| formula | theory | result |
|---|---|---|
| In0.1875Ga0.8125As0.9375Sb0.0625/Al0.1875In0.8125As heterojunction on InP(001) | HSE06+SOC | electron barrier from the first layer into the second layer 0.014 eV; hole barrier from the first layer into the second layer 0.189 eV; calculated band gap Eg of the first layer 0.548 eV; calculated band gap Eg of the second layer 0.751 eV |
| In0.0625Al0.25Ga0.6875N/Al0.6875In0.3125N heterojunction on GaN(0001) | HSE06+SOC | electron barrier from the first layer into the second layer -0.302 eV; calculated band gap Eg of the first layer 3.473 eV |